Calculated properties

| compound | space group | method | remark | result |
|---|---|---|---|---|
| amorphous Te51Si49 | - | r2SCAN+rVV10 | a learned potential made the glass | dielectric constant (electronic part) 9.96; static permittivity εs 13.0 |
| Hf4C2Bi | R-3m | r²SCAN | - | calculated E_gap with SO coupling 0.00 eV |
| LaMgIrSi2 | I-4m2, no. 119 | r²SCAN | - | ħω_p 3.25 eV; vF,rms 4.49 ×10⁵ m/s; bulk resistivity × electron mean free path 21.9 ×10⁻¹⁶ Ω m²; minimum plasma frequency 3.16 eV; highest plasma frequency ωp in any direction 3.43 eV; product of bulk resistivity and mean free path (ρ0λ) along the optimal axis 19.6 ×10⁻¹⁶ Ω m² |
| Mg4Zn2Ga5 | P2/m, no. 10 | r²SCAN | - | (ρλ)_max (worst transport axis) 11.8 ×10⁻¹⁶ Ω m² |